Computed values

crystal, symmetry, system, theory, strain energy [meV/atom], average in-plane stress (σ_xx + σ_yy)/2 (tensile > 0) [GPa]
In2SnS, I-42d, +4.5% biaxial strain in the (001) plane, MACE-MPA-0+D3(BJ) (machine-learned potential), 18.63, 2.102